Crystal & Symmetry & System & Method & Heat of solution of Zn on Nb's site [eV] & Heat of solution of Zn on Nb's site at saturation [eV] & Change of volume by one atom of Zn on Nb's site [Å³] \\
\hline
Hf4NbC4N & Cm & dilute Zn solute & GGA-PBEsol & 3.05 & 3.05 & 1.6 \\